SnSe2/SnS vdW heterojunction
functional: r2SCAN+rVV10
remark: unreliable, as it has next to no gap
binding energy: 18.45 meV/Å²
spacing: 3.287 Å
interface dipole: 0.579 eV